Simulation summary

r²SCAN gives tetragonal HgN2PbTh2 (P4mm) a mean specific surface energy of the Wulff polyhedron of 0.82 J m-2, a flatness of the minimum-surface-energy crystal shape of 1.13, an elongation of the equilibrium morphology of 1 and a nanoparticle formation energy (size 5 nm) of -1.169 eV atom⁻¹.
r²SCAN gives trigonal Na2P2Th (P-3m1) (face: (0 0 1)) a mean specific surface energy of the Wulff polyhedron of 0.39 J m-2, a Wulff area ratio A_{hkl}/A_total for the dominant form of 51 %, a flatness of the minimum-surface-energy crystal shape of 2.46, an elongation of the equilibrium morphology of 1, a degree of sphericity of the equilibrium crystal habit of 0.74 and a nanoparticle formation energy (size 5 nm) of -0.951 eV atom⁻¹.
r²SCAN predicts that cubic Ba2ZnWO6 (barium zinc tungstate) (Fm-3m) has a mean specific surface energy of the Wulff polyhedron of 0.98 J m-2, a Wulff area ratio A_{hkl}/A_total for the dominant form of 67 %, a flatness of the minimum-surface-energy crystal shape of 1, an elongation of the equilibrium morphology of 1, a degree of sphericity of the equilibrium crystal habit of 0.94 and a nanoparticle formation energy (size 5 nm) of -2.600 eV atom⁻¹.
r²SCAN gives tetragonal ScNbO4 (scandium orthoniobate) (I4_1/a) a mean specific surface energy of the Wulff polyhedron of 0.91 J m-2, a Wulff area ratio A_{hkl}/A_total for the dominant form of 75 %, a flatness of the minimum-surface-energy crystal shape of 1, an elongation of the equilibrium morphology of 2.14, a degree of sphericity of the equilibrium crystal habit of 0.81 and a nanoparticle formation energy (size 5 nm) of -3.222 eV atom⁻¹.